DFT results

r2SCAN+U predicts that Co3 Li7 O10 [P-1] has a density of 4.02 g/cc and an energy above the lowest-energy combination of other phases of 30 meV per atom.
r2SCAN meta-GGA predicts that Al2 Ni1 [Fm-3m] has a density of 4.18 g/cc, an energy above the lowest-energy combination of other phases of 89 meV per atom, a cohesive energy of 4.39 eV atom⁻¹ and a total DOS at the Fermi energy of 0.42 per eV per atom.
r2SCAN+rVV10 predicts that Ca1 Ni1 Si1 [Pnma] has a density of 4.19 g/cc, an energy above the lowest-energy combination of other phases of 74 meV per atom, a cohesive energy of 4.50 eV atom⁻¹ and a total DOS at the Fermi energy of 0.57 per eV per atom.
r2SCAN+rVV10 gives O4 Rb2 U1 [I4/mmm] a density of 6.02 g/cc, an energy above the lowest-energy combination of other phases of -91 meV per atom and a cohesive energy of 5.60 eV atom⁻¹.
DFT (PBE) predicts that Cu1 Si1 Th1 [P63/mmc] has a density of 8.82 g/cc, an energy above the lowest-energy combination of other phases of -106 meV per atom, a cohesive energy of 5.44 eV atom⁻¹ and a total DOS at the Fermi energy of 1.20 per eV per atom.
r2SCAN meta-GGA predicts that Mg1 Ni2 Y2 [P4/mbm] has a density of 5.25 g/cc, an energy above the lowest-energy combination of other phases of 5 meV per atom, a cohesive energy of 4.17 eV atom⁻¹ and a total DOS at the Fermi energy of 0.72 per eV per atom.
r2SCAN meta-GGA predicts that B1 F4 Na1 [Pmn21] has a density of 2.58 g/cc and a cohesive energy of 4.97 eV atom⁻¹. Experiment gives B1 F4 Na1 (Cmcm) a density of 2.47 g/cm³ (293.15 K).
r2SCAN meta-GGA predicts that Al1 F5 Zn1 [Immm] has a density of 3.87 g/cc, an energy above the lowest-energy combination of other phases of 43 meV per atom and a cohesive energy of 4.63 eV atom⁻¹.
r2SCAN+rVV10 gives H1 I1 O1 Pb1 [P3m1] a density of 6.82 g/cc, an energy above the lowest-energy combination of other phases of 72 meV per atom and a cohesive energy of 3.43 eV atom⁻¹. Experiment gives H1 I1 O1 Pb1 (orthorhombic) a density of 6.83 g/cm³ (293 K).
DFT (PBEsol) gives Al3 Cu2 La1 [P6/mmm] a density of 5.55 g/cc and a total DOS at the Fermi energy of 0.33 per eV per atom.
DFT (PBEsol) gives LiAlO2 [I41/amd] a density of 3.498 g/cc, a mean nearest-neighbour distance of 1.901 Å, a unit-cell parameter a of 3.878 Å, a unit cell dimension c of 8.322 Å and an avg. NN distance at the Al site (6 neighbors) of 1.928 Å. Experimentally, it has a density of 3.51 g/cm³ (δ) and a = 3.887, c = 8.3 Å (δ).
r2SCAN+rVV10 predicts that Hg2 O4 U1 [P2/m] has a density of 9.82 g/cc, an energy above the lowest-energy combination of other phases of -10 meV per atom and a cohesive energy of 4.69 eV atom⁻¹.
r2SCAN meta-GGA predicts that Ba4 Nb2 O12 W1 [R3m] has a density of 6.78 g/cc, an energy above the lowest-energy combination of other phases of -2 meV per atom and a cohesive energy of 6.42 eV atom⁻¹.
DFT (PBE) gives Cd1 Na7 [Fm-3m] a density of 1.69 g/cc, an energy above the lowest-energy combination of other phases of 17 meV per atom, a cohesive energy of 1.05 eV atom⁻¹ and a total DOS at the Fermi energy of 0.56 per eV per atom.
DFT (PBE) gives Pt7Ag [Fm-3m] a density of 19.39 g/cc, a cohesive energy of 5.16 eV atom⁻¹ and a total DOS at the Fermi energy of 1.36 per eV per atom.
DFT (PBEsol) predicts that ordered Zr0.5Hf0.5O2 [I41/a] has a density of 8.438 g/cc, a mean nearest-neighbour distance of 2.060 Å, a unit-cell parameter a of 5.048 Å, a unit cell dimension c of 10.31 Å and an avg. NN distance at the Hf site (4 neighbors) of 2.056 Å.
r2SCAN meta-GGA gives YAg2Si2 [I4/mmm] a density of 6.52 g/cc, an energy above the lowest-energy combination of other phases of -23 meV per atom, a cohesive energy of 4.26 eV atom⁻¹ and a total DOS at the Fermi energy of 0.19 per eV per atom.
r2SCAN meta-GGA predicts that CaCu3Pt4O12 [Im-3] has a density of 9.46 g/cc.
r2SCAN+U predicts that Na3FeF6 [R-3] has a density of 3.09 g/cc.
r2SCAN+rVV10 predicts that Li5BiI2 [P63/mmc] has a density of 3.85 g/cc, an energy above the lowest-energy combination of other phases of 37 meV per atom and a cohesive energy of 2.65 eV atom⁻¹.
DFT (PBE) predicts that O3 Se1 Sr1 [P21/c] has a density of 4.25 g/cc and a cohesive energy of 4.61 eV atom⁻¹.
DFT (PBEsol) predicts that Co5 In2 N2 Ti1 [I4/mmm] has a density of 8.662 g/cc, a mean nearest-neighbour distance of 2.078 Å, a unit-cell parameter a of 5.462 Å, a unit cell dimension c of 7.712 Å, an average bond length from Ti to its 2 closest atoms of 1.987 Å and an average bond length from Co to its 2 closest atoms of 1.920 Å.
r2SCAN meta-GGA gives H9 Zr8 [F-43m] a density of 5.68 g/cc, an energy above the lowest-energy combination of other phases of 75 meV per atom, a cohesive energy of 4.35 eV atom⁻¹ and a total DOS at the Fermi energy of 0.60 per eV per atom.
r2SCAN meta-GGA predicts that H3 Sc1 [Pm-3n] has a density of 2.89 g/cc and an energy above the lowest-energy combination of other phases of 96 meV per atom.
r2SCAN meta-GGA gives Fe1 Mn1 Ni2 [Fm-3m] a density of 7.91 g/cc, an energy above the lowest-energy combination of other phases of 100 meV per atom, a cohesive energy of 4.40 eV atom⁻¹ and a total DOS at the Fermi energy of 1.33 per eV per atom.
DFT (PBE) gives Ba2 O8 Sc3 Y1 [P4/mmm] a density of 5.11 g/cc, an energy above the lowest-energy combination of other phases of 5 meV per atom and a cohesive energy of 6.53 eV atom⁻¹.
DFT (PBEsol) gives Tl7Fe2F11 [Pm] a density of 8.11 g/cc.
r2SCAN+rVV10 gives Li2 Si1 Te3 [Cmc21] a density of 4.00 g/cc, an energy above the lowest-energy combination of other phases of 33 meV per atom and a cohesive energy of 3.20 eV atom⁻¹.
r2SCAN meta-GGA gives Co1 H5 Ti1 [Imm2] a density of 3.74 g/cc, an energy above the lowest-energy combination of other phases of 142 meV per atom and a cohesive energy of 3.10 eV atom⁻¹.
r2SCAN meta-GGA gives KVF6 [R-3] a density of 3.04 g/cc, an energy above the lowest-energy combination of other phases of -114 meV per atom and a cohesive energy of 4.44 eV atom⁻¹.
r2SCAN meta-GGA predicts that Mg1 O4 Sr1 Ti1 [P21/m] has a density of 4.11 g/cc, an energy above the lowest-energy combination of other phases of 112 meV per atom and a cohesive energy of 6.00 eV atom⁻¹.
r2SCAN+rVV10 gives Ba2 I1 Sb1 [R-3m] a density of 4.81 g/cc, an energy above the lowest-energy combination of other phases of -26 meV per atom and a cohesive energy of 3.85 eV atom⁻¹.